According to r2SCAN, amorphous Si51Ta28Sc21 oxide (remark: a learned potential made the glass) has a computed band gap including tail states of 4.000 eV.
According to r2SCAN, a-SiTiON (33.3 at.% Si, 1.8 at.% Ti, 54.5 at.% O and 10.4 at.% N) (remark: a learned potential made the glass) has a computed band gap including tail states of 2.779 eV.
According to HSE06, amorphous Si59Al41 oxide (remark: a learned potential made the glass) has a computed band gap including tail states of 5.825 eV.